Calculated properties

1. Pd₂Pt₆Ga (space group No. 136): DFT-r2SCAN EFG tensor eigenvalue V_zz for Pd -1.40 ×10²¹ V/m², absolute value of the nuclear quadrupole coupling constant of palladium 22.3 MHz, max. NQR freq. (Pd) 6.43 MHz, EFG tensor eigenvalue V_zz for Ga 0.54 ×10²¹ V/m², η of the EFG at Ga 0.44